DFT results

We ran r2SCAN with HSE06 band edges on Zr on Sc's site in zircon-type ScPO4 in I41/amd (remark: further charges may be stable) and found that its emission width at 300 K (hole capture at charge 0) is 0.63 eV.
We ran r2SCAN with HSE06 band edges on a S monovacancy (V_S) in arsenopyrite-type RuSbS and found that its emission width at 300 K (hole capture at charge -2) is 0.20 eV.
We ran r2SCAN+rVV10 with HSE06 band edges on a Se monovacancy (V_Se) in orthorhombic ordered BaSe0.25S0.75 in Cmmm (remark: further charges may be stable) and found that its emission width at 300 K (hole capture at charge +1) is 0.44 eV.
We ran HSE on N on the O site (N_O) in bromellite (BeO) and found that its emission width at 300 K (electron capture at charge 0) is 1.02 eV.
We ran r2SCAN with HSE06 band edges on interstitial S (S_i) in tetragonal GeS2 in I-42d (remark: further charges may be stable) and found that its emission width at 300 K (electron capture at charge +1) is 0.37 eV.
We ran r2SCAN+rVV10 with HSE06 band edges on vanadium on the Mg site in monoclinic ordered Mg0.5Zn0.5Se in Cm (Wyckoff position 2a (0.25, 0, 0.74)) and found that its emission width at 300 K (hole capture at charge 0) is 0.38 eV.
When Li on the Zn site (Li_Zn) in monoclinic ZnP2S6 in C2/c is calculated with r2SCAN with HSE06 band edges (remark: further charges may be stable), the emission width at 300 K (electron capture at charge 0) is 0.48 eV.
We ran r2SCAN+rVV10 with HSE06 band edges on an In monovacancy (V_In) in rhombohedral ordered In0.5Al0.5As in R3m (remark: further charges may be stable) and found that its emission width at 300 K (hole capture at charge 0) is 0.27 eV.
When Li on Mg's site in MgGeN2 in Cm (site 2a at 0.25 0 0.75) is calculated with r2SCAN with HSE06 band edges (remark: further charges may be stable), the emission width at 300 K (electron capture at charge 0) is 0.50 eV.
When Br on the S site (Br_S) in beta-GaS is calculated with r2SCAN+rVV10 with HSE06 band edges, the emission width at 300 K (hole capture at charge 0) is 0.44 eV.
When an O monovacancy (V_O) in tetragonal TiSn2O4 in P42/mbc (8g (0.34, 0.84, 0.25)) is calculated with r2SCAN with HSE06 band edges (remark: further charges may be stable), the emission width at 300 K (electron capture at charge +2) is 0.39 eV.
When F on the O site (F_O) in CaGeO3 wollastonite in P-1 (Wyckoff site 2i, x = 0.23, y = 0.64, z = 0.54) is calculated with r2SCAN with HSE06 band edges, the emission width at 300 K (hole capture at charge -1) is 0.74 eV.